Simulation summary

r²SCAN gives Sc2O3 [Immm] a total magnetic moment of 0.00 μB/formula unit.
GGA-PBEsol predicts that MnVCS [P3m1, trigonal] (remark: another spin order may be lower) has a total magnetic moment of 1.67 μB/formula unit.
HSE gives Ca$_{9}$Cu$_{2}$Zn$_{4}$O$_{14}$ (calcium copper zinc oxide) [C2/m, monoclinic] a total magnetic moment of 0.00 μB/formula unit.
r²SCAN predicts that PrCo9Si2 [I41/amd, tetragonal] (remark: 4f moments left out) has a total magnetic moment of 12.8 μB/formula unit.